DFT results

Q: What does DFT-r2SCAN give for PrGdOs2P2O2 (P4mm)?
A: The absolute local spin moment on Gd with SOC included and the 4f moments of Pr omitted is 6.83 μB.